Crystal	Space group	Functional	Remark	Total spin moment [μB/formula unit]
LaPd6Sn	No. 225	LDA	-	0.00
MnGeF4	No. 31	r2SCAN+U	-	0.00
CrGaS3	Cmc21	HSE06	another spin order may be lower	3.0
Al3V2O8	P21	HSE06	the magnetic order is undecided	3.00